Q: What does DFT (r2SCAN) give for SrPtIn [P213]?
A: The volume of the conventional unit cell is 347.8 Å³, the number of formula units Z is 4 and the volume per atom is 28.99 Å³.

Task: estimate the hybrid DFT (HSE06) result for In3AlP2Sb2 [P3m1].
Answer: volume of the conventional unit cell (8 atoms) 229.5 Å³